Computed values

monoclinic intermetallic Y4Pt3Ag [#6] | r²SCAN | elastic modulus c44 38.8 GPa | elastic modulus c55 29.2 GPa | elastic modulus c66 41.1 GPa | elastic modulus c15 -0.5 GPa | elastic modulus c25 0.9 GPa | elastic modulus c35 -0.8 GPa
Y4RhS3 [Cmmm] | r²SCAN | elastic modulus c44 40.2 GPa | elastic modulus c55 75.9 GPa | elastic modulus c66 33.1 GPa
BaGa2B2O7 [Cmcm] | r²SCAN | elastic modulus c44 21.7 GPa | elastic modulus c55 15.8 GPa | elastic modulus c66 70.1 GPa
tetragonal intermetallic Ba2Ag4GaSn3 [#115] | r²SCAN | elastic modulus c11 89.1 GPa | elastic modulus c12 25.5 GPa | elastic modulus c13 45.5 GPa | elastic modulus c33 79.6 GPa | elastic modulus c44 21.4 GPa | elastic modulus c66 17.6 GPa
monoclinic MgTi11O20 (magnesium titanium oxide) [#8] | r2SCAN+U | elastic modulus c44 69.5 GPa | elastic modulus c55 39.2 GPa | elastic modulus c66 73.4 GPa | elastic modulus c15 0.0 GPa | elastic modulus c25 1.0 GPa | elastic modulus c35 3.1 GPa
orthorhombic Cu2RhF6 (copper rhodium fluoride) [#58] | r²SCAN | elastic modulus c44 22.0 GPa | elastic modulus c55 17.4 GPa | elastic modulus c66 15.5 GPa
huntite-type terbium aluminum borate | r²SCAN | elastic modulus c11 417 GPa | elastic modulus c12 214 GPa | elastic modulus c13 100 GPa | elastic modulus c33 274 GPa | elastic modulus c44 75.3 GPa | elastic modulus c14 25.5 GPa
monoclinic intermetallic Y3Ag4Al2 [#12] | r²SCAN | elastic modulus c46 -7.7 GPa
hexagonal intermetallic ScAl2 [#194] | r²SCAN | elastic modulus c11 201 GPa | elastic modulus c12 39.0 GPa | elastic modulus c13 50.3 GPa | elastic modulus c33 173 GPa | elastic modulus c44 71.8 GPa
half-Heusler CePdBi | r2SCAN+rVV10 | elastic modulus c11 140 GPa | elastic modulus c12 51.2 GPa | elastic modulus c44 32.5 GPa
monoclinic Mg2FeRuAs2 (magnesium iron ruthenium arsenide) [#12] | r²SCAN | elastic modulus c44 36.2 GPa | elastic modulus c55 40.7 GPa | elastic modulus c66 46.7 GPa | elastic modulus c15 0.5 GPa | elastic modulus c25 -4.7 GPa | elastic modulus c35 -0.1 GPa
monoclinic lithium monoarsenide (LiAs) [#14] | r²SCAN | elastic modulus c46 3.9 GPa
tetragonal intermetallic MgZr2Co3 [#123] | r²SCAN | elastic modulus c11 190 GPa | elastic modulus c12 66.7 GPa | elastic modulus c13 58.3 GPa | elastic modulus c33 189 GPa | elastic modulus c44 59.2 GPa | elastic modulus c66 78.1 GPa
monoclinic intermetallic CoNi5 [#12] | r²SCAN | elastic modulus c44 61.7 GPa | elastic modulus c55 136 GPa | elastic modulus c66 142 GPa | elastic modulus c15 -33.6 GPa | elastic modulus c25 19.5 GPa | elastic modulus c35 12.2 GPa
orthorhombic intermetallic Ca4CuAl3 [#25] | r²SCAN | elastic modulus c11 34.6 GPa | elastic modulus c12 30.8 GPa | elastic modulus c13 24.2 GPa | elastic modulus c22 79.5 GPa | elastic modulus c23 22.8 GPa | elastic modulus c33 61.4 GPa
monoclinic Y3InO (yttrium indium oxide) [#15] | r²SCAN | elastic modulus c11 137 GPa | elastic modulus c12 37.4 GPa | elastic modulus c13 23.2 GPa | elastic modulus c22 120 GPa | elastic modulus c23 41.0 GPa | elastic modulus c33 137 GPa
orthorhombic ScHfGaGe3 (scandium hafnium gallium germanide) [#38] | r²SCAN | elastic modulus c44 74.0 GPa | elastic modulus c55 72.8 GPa | elastic modulus c66 107 GPa
orthorhombic intermetallic ZrRhIn2 [#63] | r²SCAN | elastic modulus c44 64.8 GPa | elastic modulus c55 79.4 GPa | elastic modulus c66 51.5 GPa
rhombohedral TiV3Se8 (titanium vanadium selenide) [#166] | r2SCAN+rVV10 | elastic modulus c11 112 GPa | elastic modulus c12 34.9 GPa | elastic modulus c13 12.9 GPa | elastic modulus c33 43.5 GPa | elastic modulus c44 8.1 GPa | elastic modulus c14 0.4 GPa
monoclinic NiPd2Sb4 (nickel palladium antimonide) [#12] | r²SCAN | elastic modulus c11 170 GPa | elastic modulus c12 62.1 GPa | elastic modulus c13 58.0 GPa | elastic modulus c22 141 GPa | elastic modulus c23 76.4 GPa | elastic modulus c33 140 GPa
Sn7F16 [C2/c] | r2SCAN+rVV10 | elastic modulus c44 16.7 GPa | elastic modulus c55 22.4 GPa | elastic modulus c66 6.4 GPa | elastic modulus c15 -2.9 GPa | elastic modulus c25 4.1 GPa | elastic modulus c35 2.7 GPa
orthorhombic intermetallic La2Ni4Zn5 [#69] | r²SCAN | elastic modulus c11 141 GPa | elastic modulus c12 64.7 GPa | elastic modulus c13 85.8 GPa | elastic modulus c22 125 GPa | elastic modulus c23 89.8 GPa | elastic modulus c33 139 GPa
orthorhombic intermetallic YSc2Cu [#63] | r²SCAN | elastic modulus c11 98.0 GPa | elastic modulus c12 42.2 GPa | elastic modulus c13 49.5 GPa | elastic modulus c22 109 GPa | elastic modulus c23 44.5 GPa | elastic modulus c33 78.3 GPa
monoclinic LaYCo2Sn2C [#8] | r²SCAN | elastic modulus c11 125 GPa | elastic modulus c12 68.8 GPa | elastic modulus c13 63.2 GPa | elastic modulus c22 193 GPa | elastic modulus c23 79.9 GPa | elastic modulus c33 137 GPa
rutile manganese dioxide | r2SCAN+U | elastic modulus c11 307 GPa | elastic modulus c12 254 GPa | elastic modulus c13 157 GPa | elastic modulus c33 509 GPa | elastic modulus c44 162 GPa | elastic modulus c66 257 GPa
BaVO2(AsO4) [P21/c] | r²SCAN | elastic modulus c46 8.9 GPa
monoclinic niobium pentoxide (Nb2O5) [#11] | r2SCAN+rVV10 | elastic modulus c44 34.1 GPa | elastic modulus c55 40.3 GPa | elastic modulus c66 57.6 GPa | elastic modulus c15 24.0 GPa | elastic modulus c25 -8.5 GPa | elastic modulus c35 -19.0 GPa
monoclinic Ba3GeN [#12] | r2SCAN+rVV10 | elastic modulus c11 57.7 GPa | elastic modulus c12 18.7 GPa | elastic modulus c13 14.8 GPa | elastic modulus c22 47.1 GPa | elastic modulus c23 16.1 GPa | elastic modulus c33 56.0 GPa
SrPd4AlSn2 [R-3m] | r²SCAN | elastic modulus c11 158 GPa | elastic modulus c12 95.8 GPa | elastic modulus c13 50.5 GPa | elastic modulus c33 80.3 GPa | elastic modulus c44 25.7 GPa | elastic modulus c14 -0.9 GPa
α-silver(II) sulfate [#15] | r²SCAN | elastic modulus c11 173 GPa | elastic modulus c12 13.1 GPa | elastic modulus c13 21.8 GPa | elastic modulus c22 56.3 GPa | elastic modulus c23 9.9 GPa | elastic modulus c33 50.1 GPa
CoSi64 [P-43m] | r²SCAN | elastic modulus c11 161 GPa | elastic modulus c12 64.7 GPa | elastic modulus c44 76.5 GPa
monoclinic Rb2Ni(SO4)2·6H2O [#14] | r2SCAN+U | elastic modulus c44 10.0 GPa | elastic modulus c55 15.7 GPa | elastic modulus c66 6.8 GPa | elastic modulus c15 -6.4 GPa | elastic modulus c25 1.3 GPa | elastic modulus c35 -2.9 GPa